DFT results

Crystal; Symmetry; Functional; Result
MgHgTe2; I-42d; DFT-r2SCAN; magnetic moment 0.00 μB per formula unit
RbPb2Br5; I4/mcm; r2SCAN+rVV10; net magnetic moment per formula unit 0.00 μB